Calculated properties

WRh4Pt4 (I4/mmm)
functional: r²SCAN
electric field gradient asymmetry η at the tungsten nucleus: 0.00

Ni5RuPt4 (P4/mmm)
functional: r²SCAN
electric field gradient asymmetry η at the ruthenium nucleus: 0.00

CsNa3Pb4Br12 (Im-3)
functional: r²SCAN+rVV10
electric field gradient asymmetry η at the lead nucleus: 0.00
principal component of the electric field gradient at the bromine site: 15.6 ×10²¹ V/m²
electric field gradient asymmetry η at the bromine nucleus: 0.52
absolute value of the nuclear quadrupole coupling constant of bromine: 116 MHz
highest pure quadrupole resonance frequency of bromine: 60.6 MHz

BaCu3Se3 (Pm-3n)
functional: r²SCAN
electric field gradient asymmetry η at the selenium nucleus: 0.00

La12MgCo6 (Im-3)
functional: r²SCAN
electric field gradient asymmetry η at the cobalt nucleus: 0.02
absolute value of the nuclear quadrupole coupling constant of cobalt: 37.0 MHz
highest pure quadrupole resonance frequency of cobalt: 7.92 MHz

Li2TaNbIr2Al2 (P-4m2)
functional: r²SCAN
electric field gradient asymmetry η at the niobium nucleus: 0.00
absolute value of the nuclear quadrupole coupling constant of niobium: 1.40 MHz
highest pure quadrupole resonance frequency of niobium: 0.233 MHz

NaAc4Co3O12 (Im-3)
functional: r²SCAN+U
electric field gradient asymmetry η at the actinium nucleus: 0.00

InAl3Sb4 (P-43m)
functional: r²SCAN+rVV10
electric field gradient asymmetry η at the antimony nucleus: 0.00
absolute value of the nuclear quadrupole coupling constant of antimony: 35.9 MHz
highest pure quadrupole resonance frequency of antimony: 10.8 MHz

Y2CuFeO6 (P2_1/c)
functional: r²SCAN+U
electric field gradient asymmetry η at the yttrium nucleus: 0.39
electric field gradient asymmetry η at the copper nucleus: 0.05

LaMg2Zn4 (I4/mmm)
functional: r²SCAN
electric field gradient asymmetry η at the zinc nucleus: 0.07
absolute value of the nuclear quadrupole coupling constant of zinc: 6.19 MHz
highest pure quadrupole resonance frequency of zinc: 1.85 MHz

LiLuCu2As2 (P-3m1)
functional: r²SCAN
electric field gradient asymmetry η at the copper nucleus: 0.00
absolute value of the nuclear quadrupole coupling constant of copper: 14.1 MHz
highest pure quadrupole resonance frequency of copper: 7.05 MHz
principal component of the electric field gradient at the arsenic site: -0.75 ×10²¹ V/m²
electric field gradient asymmetry η at the arsenic nucleus: 0.00
absolute value of the nuclear quadrupole coupling constant of arsenic: 5.62 MHz

RhIrGaAl (P4mm)
functional: r²SCAN
electric field gradient asymmetry η at the rhodium nucleus: 0.00
principal component of the electric field gradient at the gallium site: -0.82 ×10²¹ V/m²
electric field gradient asymmetry η at the gallium nucleus: 0.00
absolute value of the nuclear quadrupole coupling constant of gallium: 3.38 MHz
highest pure quadrupole resonance frequency of gallium: 1.69 MHz

La6As2N (P21/c)
functional: r²SCAN+rVV10
electric field gradient asymmetry η at the arsenic nucleus: 0.40
electric field gradient asymmetry η at the nitrogen nucleus: 0.73

BaSr4Ag (P2_1/m)
functional: r²SCAN
electric field gradient asymmetry η at the barium nucleus: 0.81
electric field gradient asymmetry η at the silver nucleus: 0.61

Cu3AlTe4 (P-43m)
functional: r²SCAN
electric field gradient asymmetry η at the tellurium nucleus: 0.00

CaCuBi (P6_3/mmc)
functional: r²SCAN+rVV10
electric field gradient asymmetry η at the bismuth nucleus: 0.00
absolute value of the nuclear quadrupole coupling constant of bismuth: 147 MHz
highest pure quadrupole resonance frequency of bismuth: 24.5 MHz

Ba3Sr2In2 (R-3m)
functional: r²SCAN
electric field gradient asymmetry η at the indium nucleus: 0.00

CaCoGa (P4/nmm)
functional: r²SCAN
electric field gradient asymmetry η at the gallium nucleus: 0.00
absolute value of the nuclear quadrupole coupling constant of gallium: 11.3 MHz
highest pure quadrupole resonance frequency of gallium: 5.66 MHz

SrBi4Cu3O12 (Im-3)
functional: r²SCAN+U
electric field gradient asymmetry η at the copper nucleus: 0.39
absolute value of the nuclear quadrupole coupling constant of copper: 36.9 MHz
highest pure quadrupole resonance frequency of copper: 18.9 MHz
principal component of the electric field gradient at the oxygen site: -9.99 ×10²¹ V/m²
electric field gradient asymmetry η at the oxygen nucleus: 0.61
absolute value of the nuclear quadrupole coupling constant of oxygen: 6.19 MHz

Ta2RuPt6 (C2/m)
functional: r²SCAN
electric field gradient asymmetry η at the tantalum nucleus: 0.88
absolute value of the nuclear quadrupole coupling constant of tantalum: 354 MHz
highest pure quadrupole resonance frequency of tantalum: 69.4 MHz
principal component of the electric field gradient at the ruthenium site: -5.21 ×10²¹ V/m²
electric field gradient asymmetry η at the ruthenium nucleus: 0.36

WPt6Au (P4/mmm)
functional: r²SCAN
electric field gradient asymmetry η at the tungsten nucleus: 0.00

Li2HfTiPd2In2 (P-4m2)
functional: r²SCAN
electric field gradient asymmetry η at the titanium nucleus: 0.00
absolute value of the nuclear quadrupole coupling constant of titanium: 2.04 MHz
highest pure quadrupole resonance frequency of titanium: 0.437 MHz

Sr3Ca (Pmmm)
functional: r²SCAN
electric field gradient asymmetry η at the calcium nucleus: 0.55

U2Ir2Sn (P4/mbm), Mössbauer hyperfine parameters of 119Sn
functional: r²SCAN
electric field gradient asymmetry η at the tin nucleus: 0.00